Simulation summary

Compound & Space group & System & Method & Result \\
\hline
tetragonal Li$_{3}$UO$_{4}$ & I4/mmm & - & PBEsol, harmonic & ratio of upper to lower edge frequency of the lowest phonon band gap (PBEsol, 1 if no gap) 1; ZPE (PBEsol) 58.0 meV per atom; harmonic lattice entropy at 298 K from PBEsol phonons 168.0 J/(mol K); isochoric heat capacity at T = 298 K from harmonic lattice dynamics (DFT-PBEsol) 162.4 J/(mol K) \\
Cs2W3O9(TeO3) & P63 & element: Te & r2SCAN, harmonic, at constant volume & r2SCAN harmonic phonon heat capacity at 298 K 344 J/(mol K) \\
orthorhombic CsPbBr$_{2}$Cl & Pnma & - & PBEsol, quasi-harmonic to first order, at constant pressure & C$_{p}$ at 300 K (PBEsol) 129.5 J/(mol K) \\
rhombohedral SrCdBiH & R$\bar{3}$m & element: Sr & PBEsol, harmonic & ratio of upper to lower edge frequency of the lowest phonon band gap (PBEsol, 1 if no gap) 3.03; ZPE (PBEsol) 49.6 meV per atom; harmonic lattice entropy at 298 K from PBEsol phonons 154.8 J/(mol K); phonon band centre of the Sr sublattice (DFT-PBEsol) 86 cm-1; Sr-sublattice mean force constant with the PBEsol functional 44 N/m; PBEsol rms displacement of Sr along one axis at 0 K 0.0523 Å \\